Calculated properties

r2SCAN predicts that Ca2HfO4 (Pbca) has an electronic part of the relative permittivity (εel) of 3.72, a phonon contribution to the static permittivity of 14.2, a refractive index (RI) of 1.93, a refractive index anisotropy (Δn) of 0.016, a below-gap reflectance of 0.101 and an optical polarizability of 10.9 Å³ per formula unit. r2SCAN+U predicts that orthorhombic NiCoFeO₄ (#74) (at 300 K) has an upper cut-off frequency enclosing 50% of the integrated spectral thermal conductivity κ(ω) for 100 nm grains of 128 1/cm and an upper cut-off frequency enclosing 90% of the integrated spectral thermal conductivity κ(ω) for 100 nm grains of 311 1/cm. r2SCAN predicts that a random solid solution of (GdₓLa₁₋ₓ)₂CuO₄ (x = 0.75) (#139) has an E_mix of 4.6 meV per atom, a solid-solution interaction parameter W of 0.086 eV per shared site, a total spin moment per atom of 0.00 μB per atom, a mass density of 7.75 g/cc and a (V − V_Vegard)/V_Vegard of 0.8 %. r2SCAN with HSE06 band edges gives the point defect In_Pb in orthorhombic dicalcium plumbide (#62) (in the growth that favours it most) a formation energy E_f of the defect with charge 0 for a Fermi level at the top of the valence band of 0.16 eV and a formation energy E_f of the defect with charge -1 for a Fermi level at the top of the valence band of 0.17 eV. r2SCAN gives hexagonal La₃RhGa₃Sn₂ (#189) a lightness in the CIE L*a*b* color space of 76, an a* (CIELAB colour) of 3, a b* of -1 and a CIELAB chroma C* of 3. MACE-MPA-0 (machine-learned potential) predicts that monoclinic BaSrPtBr (#11) (on the lattice of BaSrPtI) has a lowest q = 0 optical phonon frequency ν_opt (minus sign if imaginary) of 22.04 1/cm. HSE06 predicts that the point defect Hᵢ in cubic LiSr₂(CN₂)Br₃ (#227) has a transition level (+1/-1) above Ev of 3.17 eV and a transition level (+1/-1) below Ec of 2.05 eV. HSE06 gives rhombohedral CuTi₂(PO₄)₃ (#167) an electronic part of the relative permittivity (εel) of 3.65, a refractive index (RI) of 1.91, a refractive index anisotropy (Δn) of 0.129, a below-gap reflectance of 0.098 and an optical polarizability of 24.8 Å³ per formula unit. r2SCAN gives monoclinic Ba₂Ru₂Si₂C (#12) a principal EFG component Vzz at the Ba site of -4.77 ×10²¹ V/m², a barium electric field gradient (EFG) asymmetry parameter of 0.40, a magnitude of e²qQ/h at the Ba site of 27.2 MHz, a highest NQR transition frequency for Ba of 14.0 MHz, a principal EFG component Vzz at the Ru site of 3.74 ×10²¹ V/m² and a ruthenium electric field gradient (EFG) asymmetry parameter of 0.88. r2SCAN+rVV10 with HSE06 band edges gives the In₂S₃(001) (I4₁/amd)/Si(100) (Fd-3m) heterointerface a valence band lineup (In₂S₃ measured from Si) of -1.54 eV and a conduction band lineup (In₂S₃ measured from Si) of -0.722 eV. r2SCAN+rVV10 with HSE06 band edges predicts that the PbTiO₃(100) (P4mm)/Si(110) (Fd-3m) heterointerface has a valence band lineup (PbTiO₃ measured from Si) of -1.89 eV and a conduction band lineup (PbTiO₃ measured from Si) of -0.15 eV. HSE06 predicts that the point defect Ba_K in tetragonal Rb₂K₂OI₂ (#139) (remark: further charges may be stable) has a donor level (+1/0) above Ev of 2.30 eV and a donor level (+1/0) below Ec of 0.14 eV. r2SCAN predicts that tetragonal PtRhSnO₆ (#102) has a largest sphere-integrated spin magnetisation of 0.40 μ_B and an energy of the most stable non-altermagnetic spin configuration with respect to the most stable altermagnetic one of -6.1 meV per magnetic atom. r2SCAN gives orthorhombic Ba₅(BO₃)₃Br (#20) a principal EFG component Vzz at the Br site of -2.62 ×10²¹ V/m², a bromine electric field gradient (EFG) asymmetry parameter of 0.05, a magnitude of e²qQ/h at the Br site of 19.6 MHz and a highest NQR transition frequency for Br of 9.78 MHz. r2SCAN predicts that tetragonal ScRu₄Ge₃ (#139) (remark: metallic, and in good metals electrons carry most of the heat) has a B/G of 2.38, a longitudinal elastic wave velocity (vl) of 5.86 km/s, a shear wave velocity of 3.04 km/s, a mean sound velocity vm of 3.41 km/s, a characteristic Debye temperature Θ of 420 K and a minimum phonon thermal conductivity of 1.1 W/mK. r2SCAN predicts that rhombohedral ZnZr(SO₄)₃ (#161) has a mass density of 2.97 g/cc. r2SCAN+SOC predicts that tetragonal SrZnBi₂ (#139) (remark: The undoped crystal's own electrons and holes change the coefficient by 10 μV/K or more up to 10²⁰ per cm³ at 300 K, up to 10²¹ at 600 K and up to 10²¹ at 900 K, and the second set's often at heavier doping and lower temperature too. Those values, of which some even have their sign reversed, hang on the overlap, and on giving electrons and holes the same relaxation time. r2SCAN can close a real gap. HSE06 gives these bands no gap) has an intrinsic thermopower at room temperature of -33 uV/K, an intrinsic thermopower at 600 K of -46 uV/K and an intrinsic thermopower at 900 K of -51 uV/K. r2SCAN predicts that MgZn3Cl8 (C2) has a harmonic average of the effective mass of holes over crystal directions of 1.427 mₑ, an arithmetic mean of the Voigt and Reuss shear moduli of 5.76 GPa, an E_VRH of 14.20 GPa, a largest normal-mode wavenumber at the simulation cell's Brillouin-zone center of 367.9 1/cm, an isotropic Poisson ratio (VRH) of 0.232 and a vL (polycrystal) of 2.507 km/s. r2SCAN predicts that monoclinic HfTi₄Bi (#12) has an unsigned on-site spin magnetic moment (Ti, w/ SOC) of 0.78 μ_B. PET-OMat-S (machine-learned potential) predicts that orthorhombic Fe₈Co₃Pt₂Ni₃ (#38) (-0.8% biaxial strain in the (100) plane) has a strain energy per atom of 1.410 meV per atom and an average in-plane stress (tensile positive) of -2.370 GPa. r2SCAN predicts that elpasolite Cs₂NaYbCl₆ (-1.2% biaxial strain in the (001) plane) has an average volume per atom of 29.6 Å3/atom. HSE06 predicts that the point defect Li_Sr in tetragonal strontium lanthanum gallate (#107) has a donor level (+1/0) above Ev of 0.69 eV, a donor level (+1/0) below Ec of 4.10 eV, an acceptor level (0/-1) above Ev of 0.92 eV and an acceptor level (0/-1) below Ec of 3.86 eV. r2SCAN+rVV10 predicts that the (010) surface of C14H18Cu2N2O14 (P-1) (ending in H (out of HO) over CH (out of CuCHO), 2 H, C, HO2N, 2 H, ON (out of HO2N), C, half a plane of H and CuCHO, from the bulk band edges) has a conduction band minimum below the vacuum level of 3.93 eV. r2SCAN+D3(BJ) predicts that trigonal Zr₃SSe₅ (#156) (+2% biaxial strain in the (0001) plane, other dimensions held) has a lowest q = 0 optical phonon frequency ν_opt (minus sign if imaginary) of 19.41 1/cm. r2SCAN predicts that monoclinic Ca₈Ir₂Ga (#12) has a ħω_p of 2.36 eV, an rms electron group velocity at EF of 2.73 ×10⁵ m/s, a ρλ of 26.5 ×10⁻¹⁶ Ω m², a smallest intraband plasma frequency of 2.25 eV, a largest intraband plasma frequency of 2.51 eV and a ρ × λ (best axis) of 23.5 ×10⁻¹⁶ Ω m². r2SCAN predicts that tetragonal Y₂RuInC (#123) has a shear modulus of 58.1 GPa, an elastic modulus (E) of 149 GPa, a Poisson's ratio σ of 0.28, a mass density of 6.80 g/cc, a bulk modulus −V(∂P/∂V) of 107 GPa and an elastic anisotropy (universal index) of 1.4. r2SCAN predicts that triclinic BaAg(SeO₄)₂ (#2) has a ΔEf of -1.14 eV per atom. r2SCAN+SOC predicts that monoclinic CH₈BLiN₂O (#15) has a r2SCAN+SOC band gap of 6.11 eV. HSE06 gives Sr2PaP3 (C2/m) a calculated E_gap of 1.50 eV. DD-RSH-CAM gives the point defect Br_Se in orthorhombic KAuSe (#63) a transition level (+1/-1) above Ev of 1.87 eV and a transition level (+1/-1) below Ec of 1.62 eV. r2SCAN shifted to the HSE06 gap predicts that tetragonal La₃O₄At (#123) has a photon energy at which the direct absorption coefficient reaches 1 μm⁻¹ of 4.17 eV, a calculated onset–gap separation (E_onset − E_gap) of 0.33 eV, a photon energy at which the direct absorption coefficient reaches 10 μm⁻¹ of 4.97 eV, a 589 nm absorption coefficient due to k-conserving transitions of 0.00 per μm and a theoretical maximum power conversion efficiency of a 0.5 μm thick solar cell from direct absorption of 0.0 %. rev-vdW-DF2 predicts that hexagonal MgBrI (#186) (at 4 GPa) has an average volume per atom of 26.6 Å3/atom.